DFT results

With r2SCAN+rVV10, we obtain for Cu₃SiTe₄ (I-42m) a ΔE_f of -0.12 eV/atom. Calculations on HfV4B2 (Cmmm) with r2SCAN meta-GGA yield a log-log slope of magnetic moment versus volume of 15.6 and a bulk modulus of 203 GPa.